First-principles data

G0W0@HSE06 predicts that Zr3NS4O17F5 in P1 (start: HSE06) has a smallest direct quasiparticle gap from G0W0 on top of HSE06 of 5.67 eV and a minimum direct gap minus fundamental gap (G0W0 on HSE06) of 0.01 eV.